When BaSr2CaS4 (Cmmm) is calculated with CAM-B3LYP, the cell volume per atom is 28.0 Å³ per atom.
When ordered Hf₀.₅Ti₀.₅Se₂ (P2/m) (+1% biaxial strain in the (100) plane) is calculated with HSE06+D3(BJ), the computed band gap is 0.23 eV.
When ZnAl2GeN4 (Pmn21) is calculated with G0W0@r2SCAN (with r2SCAN's spin-orbit coupling added), the computed direct QP gap (G₀W₀+SOC) is 4.90 eV and the computed E_g,dir − E_g (G0W0+SOC) is 0.00 eV.
We ran r2SCAN+rVV10 on C₈H₇CdFO₆ (P1̄) and found that its V_zz(Cd) is 6.76 ×10²¹ V/m², its quadrupole asymmetry parameter for cadmium is 0.81, its V_zz(F) is 27.6 ×10²¹ V/m² and its quadrupole asymmetry parameter for fluorine is 0.18.